First-principles data

SrMg6Ni6 (Immm) by r²SCAN -> ε″ (interband, 0.5 eV) 77, ε″ (interband, 0.75 eV) 43, ε″ (interband, 1 eV) 30, ε″ (interband, 1.25 eV) 26, ε″ (interband, 1.5 eV) 24, ε″ (interband, 2 eV) 14
TiNiPdPt (I-4m2) by r²SCAN -> ε″ (interband, 0.5 eV) 43, ε″ (interband, 0.75 eV) 29, ε″ (interband, 1 eV) 25, ε″ (interband, 1.25 eV) 22, ε″ (interband, 1.5 eV) 21, ε″ (interband, 2 eV) 36
Mg4IrPtSn2 (P-6m2) by r²SCAN -> ε″ (interband, 3 eV) 11, ε″ (interband, 5 eV) 7.7
Ti2GaGe (P21/m) by r²SCAN -> ε″ (interband, 0.5 eV) 27, ε″ (interband, 0.75 eV) 32, ε″ (interband, 1 eV) 32, ε″ (interband, 1.25 eV) 26, ε″ (interband, 1.5 eV) 21, ε″ (interband, 2 eV) 17